Computed values

We ran r2SCAN+U shifted to the HSE06 gap on RbUP2O8 (P-3m1, No. 164) and found that its index of refraction at 589 nm for light polarized perpendicular to the c-axis is 1.70 and its refractive index along the c axis at 589 nm is 1.73. When Bi2HgK4 (R-3m, No. 166) is calculated with r2SCAN+rVV10 shifted to the HSE06 gap, the index of refraction at 589 nm for light polarized perpendicular to the c-axis is 2.55 and the refractive index along the c axis at 589 nm is 6.14. When C13H8BrI2NO (P-1, No. 2) is calculated with r2SCAN+rVV10 shifted to the HSE06 gap, the n (λ = 589 nm, E at 34° to a) is 1.67, the index of refraction at 589 nm along a principal axis tilted 30° from b is 2.11 and the principal refractive index at 589 nm (axis inclined 34° to c) is 2.59. We ran r2SCAN+rVV10 shifted to the HSE06 gap on InPbCsCl6 (P312, No. 149) and found that its index of refraction at 589 nm for light polarized perpendicular to the c-axis is 1.77 and its refractive index along the c axis at 589 nm is 1.74. When C17H15N7O (P-1, No. 2) is calculated with r2SCAN+rVV10 shifted to the HSE06 gap, the index of refraction at 589 nm along a principal axis tilted 52° from b is 1.58, the n (λ = 589 nm, E at 30° to a) is 1.93 and the index of refraction at 589 nm along a principal axis tilted 38° from b is 2.31. We ran r2SCAN shifted to the HSE06 gap on Tl3TeO3F3 (R3m, No. 160) and found that its index of refraction at 589 nm for light polarized perpendicular to the c-axis is 2.02 and its refractive index along the c axis at 589 nm is 1.98. We ran r2SCAN shifted to the HSE06 gap on AgLaF4 (P4/mmm, No. 123) and found that its index of refraction at 589 nm for light polarized perpendicular to the c-axis is 1.61 and its refractive index along the c axis at 589 nm is 1.60. We ran r2SCAN+rVV10 shifted to the HSE06 gap on GaBa2Se4 (P21/c, No. 14) and found that its 589 nm index of refraction with vibration direction nearly normal to (001) is 2.41, its n (λ = 589 nm, E at 4° to a) is 2.48 and its refractive index nb at 589 nm is 2.58. When K3MoO3(PO4) (C2/m) is calculated with r2SCAN shifted to the HSE06 gap, the principal refractive index at 589 nm (axis inclined 4° to c) is 1.70, the refractive index nb at 589 nm is 1.80 and the refractive index at 589 nm nearly normal to the bc plane is 1.80. When barium hexafluoroantimonate (BaSb2F12) (P-1, No. 2) is calculated with r2SCAN+rVV10 shifted to the HSE06 gap, the index of refraction at 589 nm along a principal axis tilted 44° from b is 1.50, the n (λ = 589 nm, E at 23° to a) is 1.50 and the principal refractive index at 589 nm (axis inclined 31° to c) is 1.51. When PaSr2Rb3Se6 (C2/m, No. 12) is calculated with r2SCAN+rVV10 shifted to the HSE06 gap, the index of refraction at 589 nm for light polarized perpendicular to the ab-plane is 2.20, the refractive index nb at 589 nm is 2.27 and the index of refraction along a at a wavelength of 589 nm is 2.28. We ran r2SCAN+rVV10 shifted to the HSE06 gap on Au2LiBr5 (P1, No. 1) and found that its index of refraction at 589 nm along a principal axis tilted 42° from b is 1.46, its refractive index at 589 nm nearly normal to the bc plane is 2.00 and its principal refractive index at 589 nm (axis inclined 28° to c) is 2.99. When gadolinium fluoride sulfate (Gd(SO4)F) (Pnma, No. 62) is calculated with r2SCAN shifted to the HSE06 gap, the index of refraction along a at a wavelength of 589 nm is 1.61, the refractive index nb at 589 nm is 1.59 and the refractive index along the c axis at 589 nm is 1.61. When RbTl2CaCl5 (Immm) is calculated with r2SCAN shifted to the HSE06 gap+SOC, the index of refraction along a at a wavelength of 589 nm is 1.83, the refractive index nb at 589 nm is 1.82 and the refractive index along the c axis at 589 nm is 1.89. We ran r2SCAN shifted to the HSE06 gap on Nb3TaS6 (P6322, No. 182) and found that its index of refraction at 589 nm for light polarized perpendicular to the c-axis is 4.79 and its refractive index along the c axis at 589 nm is 4.29. When CoZnF4 (P21/c, No. 14) is calculated with r2SCAN+U shifted to the HSE06 gap, the refractive index nb at 589 nm is 1.54, the n (λ = 589 nm, E at 32° to a) is 1.54 and the principal refractive index at 589 nm (axis inclined 54° to c) is 1.56. We ran r2SCAN shifted to the HSE06 gap on NaHgPO4 (Cmcm) and found that its index of refraction along a at a wavelength of 589 nm is 1.73, its refractive index nb at 589 nm is 1.81 and its refractive index along the c axis at 589 nm is 1.94. We ran r2SCAN+rVV10 shifted to the HSE06 gap on V2CrS6 (P2/c, No. 13) and found that its principal refractive index at 589 nm (axis inclined 44° to c) is 3.26, its refractive index nb at 589 nm is 3.26 and its n (λ = 589 nm, E at 25° to a) is 3.17. When Ac3NdCs4S8 (R-3m, No. 166) is calculated with r2SCAN+rVV10 shifted to the HSE06 gap, the index of refraction at 589 nm for light polarized perpendicular to the c-axis is 2.21 and the refractive index along the c axis at 589 nm is 2.13. When In2BaF8 (C2/m, No. 12) is calculated with r2SCAN shifted to the HSE06 gap, the principal refractive index at 589 nm (axis inclined 34° to c) is 1.58, the n (λ = 589 nm, E at 25° to a) is 1.59 and the refractive index nb at 589 nm is 1.60. We ran r2SCAN+U shifted to the HSE06 gap on W2Mn2Ca3O12 (P1, No. 1) and found that its n (λ = 589 nm, E at 40° to a) is 2.18, its principal refractive index at 589 nm (axis inclined 35° to c) is 2.32 and its n (λ = 589 nm, E at 54° to a) is 2.34. When C12H14CuN4O5 (C2, No. 5) is calculated with r2SCAN+rVV10 shifted to the HSE06 gap, the principal refractive index at 589 nm (axis inclined 11° to c) is 1.66, the refractive index nb at 589 nm is 1.76 and the n (λ = 589 nm, E at 28° to a) is 1.92. When CsRbAgBi (Ama2) is calculated with r2SCAN shifted to the HSE06 gap+SOC, the index of refraction along a at a wavelength of 589 nm is 3.77, the refractive index nb at 589 nm is 4.19 and the refractive index along the c axis at 589 nm is 2.79. We ran r2SCAN shifted to the HSE06 gap on IrRuMgBa3O9 (P-3m1, No. 164) and found that its index of refraction at 589 nm for light polarized perpendicular to the c-axis is 1.34 and its refractive index along the c axis at 589 nm is 2.22.